First-principles data

When RbTe2Y (space group P6_3/mmc) is calculated with r2SCAN+SOC, the intrinsic carrier conc. (T = 900 K) is 1.8e+16 cm⁻³. We ran HSE on GaPaV2O8 (space group Cmmm) and found that its computed minimum direct energy gap is 3.02 eV and its computed fundamental gap including spin–orbit effects is 2.99 eV. We ran PET-MAD-S 1.6+D3(BJ) (machine-learned potential) on HfSi2GeO8 (space group Immm) and found that its lowest zone-center optical phonon frequency (negative if imaginary) is 81.63 cm^-1, its average lattice thermal conductivity at 300 K is 11.65 W m⁻¹ K⁻¹ and its average κL at 300 K (isotopically pure) is 11.82 W m⁻¹ K⁻¹. We ran r2SCAN+U on christelite (Cu2Zn3(SO4)2(OH)6·4H2O) and found that its computed Eg is 2.65 eV. When the Cr_Pd–Pd_Cr double antisite in Cr2PdTe4 (space group Fd-3m) (charge: 0) is calculated with r2SCAN+rVV10, the formation energy of a close antisite pair is -0.03 eV. When AlAs3In3Sb (space group Pm) is calculated with r²SCAN, the mean distance between the indium site and the 4 closest atoms is 2.693 angstrom. We ran LDA on AlPSSn (space group P3m1) (remark: without LO-TO splitting) and found that its highest Γ-point phonon frequency is 389 cm^-1. We ran r²SCAN on CuNi2Y3 (space group P4/mmm) and found that its average volume per atom is 19.7 Å3/atom. When Ba2Ge4InMg3 (space group P-4m2) is calculated with r²SCAN, the avg. Bader charge (Ba) is 1.23 e, the avg. Bader charge (Mg) is 1.50 e, the avg. Bader charge (In) is 0.11 e and the avg. Bader charge (Ge) is -1.77 e. When a (110) slab of AgAuS4 (space group P2/c) (top layer S, then S, from the bulk band edges) is calculated with HSE, the E_vac − E_CBM is 4.87 eV. We ran r2SCAN+rVV10 on Cs3I2F (space group Cmcm) and found that its avg. Bader charge (Cs) is 0.83 e, its avg. Bader charge (I) is -0.81 e and its avg. Bader charge (F) is -0.88 e. We ran r²SCAN on uranyl chloride (space group Pnma) and found that its valence-band Fröhlich constant is 3.18, its binding energy of the hole polaron is 126 meV and its effective longitudinal optical phonon frequency is 37 meV.